* Ca₄In₂Te₅ (No. 166): HSE06, on r2SCAN's cells HSE06 bandgap pressure coefficient dE_g/dP -229.2 meV per GPa